K2NaRuF6 [P21/c, monoclinic] by r²SCAN => zz component of the K electric-field-gradient tensor in its principal axis system 1.34 ×10²¹ V/m², EFG asymmetry parameter η at the K site 0.35, absolute value of the nuclear quadrupole coupling constant of potassium 1.95 MHz, highest K NQR frequency 0.995 MHz, zz component of the Na electric-field-gradient tensor in its principal axis system -0.073 ×10²¹ V/m², EFG asymmetry parameter η at the Na site 0.35
GeSeBr2 [Pnna, orthorhombic] by r2SCAN+rVV10 => zz component of the Ge electric-field-gradient tensor in its principal axis system -4.15 ×10²¹ V/m², EFG asymmetry parameter η at the Ge site 0.70, absolute value of the nuclear quadrupole coupling constant of germanium 19.7 MHz, highest Ge NQR frequency 3.14 MHz, zz component of the Se electric-field-gradient tensor in its principal axis system -48.5 ×10²¹ V/m², EFG asymmetry parameter η at the Se site 0.33